Calculated properties

Ba2CaCuV2F14 (C2/c) by r²SCAN+U → G-modulus 29.3 GPa, Young's modulus of elasticity 75.1 GPa, Poisson ratio 0.28, mass density 4.52 g/cm3, bulk modulus B 56.9 GPa, universal elastic anisotropy (A_U) 0.18
TlCuVO4 (Pna21) by r²SCAN+U → G-modulus 13 GPa, Young's modulus of elasticity 33 GPa